Simulation summary

When a (112̄0)-oriented surface of Al₂Ni₂Si in P3̄m1 is calculated with r2SCAN (remark: on (11−20), next to Ni), the transition-state energy for splitting H2 in r2SCAN is 0.08 eV and the energy of H2's fragments side by side in r2SCAN is -0.55 eV.
When FeO₁₀Si₄Sr in P4/ncc is calculated with r2SCAN+U, the magnetic moment is 0.25 μB/atom.